Calculated properties

Na2HgSnSe4 (I-4) by DFT-r2SCAN → cell volume (16 atoms) 493.8 Å³, volume per atom 30.86 Å³
Cr2BPS6 (P2_1/m) by DFT-PBE → volume of the unit cell 412.6 Å³, number of formula units Z 2
WCo2Zn (P4/mmm) by DFT-HSE06 → cell volume 48.38 Å³, number of atoms in the cell 4
MgAgSe2O6 (C2/m) by DFT-PBEsol → unit cell volume (20 atoms) 292.8 Å³
MgCu2SiS4 (I-42m) by DFT-PBEsol → cell volume V 292.0 Å³, number of formula units Z 2
AlSeF (C2/m) by rev-vdW-DF2 → cell volume 229.2 Å³, number of atoms in the cell 12
Li3AlGa2O6 (Cm) by DFT-r2SCAN → unit cell volume (Z = 2) 251.7 Å³
312 MAX phase Ti3GeC2 by DFT-r2SCAN → volume of the unit cell (Z = 2) 147.2 Å³
Au2AgGe (Fm-3m) by DFT-r2SCAN → unit cell volume (Z = 4) 284.2 Å³
zinc selenide (ZnSe) (P4_2/mnm) by DFT-r2SCAN → volume of the unit cell 191.3 Å³, number of formula units Z 4, volume per atom 23.91 Å³
ZnAl2GeN4 (I-42m) by DFT-r2SCAN → unit-cell volume 173.6 Å³, number of atoms in the cell 16
ZrPd2Ga (Fm-3m) by TM → cell volume V (16 atoms) 260.4 Å³
AlAg (R-3m) by EAM (force field) (remark: doubtful: it relaxed to a cell whose proportions differ from the given one's by over 8%) → volume of the unit cell (hexagonal axes) 99.87 Å³, number of formula units Z 3, volume per atom 16.65 Å³
Rb2PdHg2Cl8 (C2/m) by DFT-r2SCAN → volume of the unit cell 734.2 Å³, number of formula units Z 2
Ba2Y2O5 (C2/m) by MACE-MPA-0+D3(BJ) (machine-learned potential) → unit cell volume (18 atoms) 316.6 Å³
CaAu2ZrSe4 (I-4m2) by DFT-PBE → unit cell volume (Z = 2) 396.2 Å³
LiAuI4 (P2_1/c) by r2SCAN+D3(BJ) → volume of the unit cell (12 atoms) 403.0 Å³
BaZrPb2O6 (P4mm) by DFT-PBEsol → volume of the unit cell 150.9 Å³, number of atoms in the cell 10
HfTi4NbC6 (P3m1) by PET-MAD-S 1.6 (machine-learned potential) → conventional cell volume (12 atoms) 129.3 Å³
Ir2Pt (I4/mmm) by r2SCAN+SOC → conventional cell volume (6 atoms) 87.66 Å³
Ba3SrPb2S8 (C2) by HISS → volume of the unit cell 840.0 Å³, number of atoms in the cell 28, volume per atom 30.00 Å³
VMoSiGe3 (Cm) by DFT-r2SCAN → unit cell volume (24 atoms) 343.7 Å³, volume per atom 14.32 Å³
MgTaPd6 (P4/mmm) by LAK → conventional cell volume (8 atoms) 130.1 Å³
NiMo2O7 (R-3) by DFT-r2SCAN → volume of the unit cell (hexagonal axes) 533.1 Å³, number of atoms in the cell 30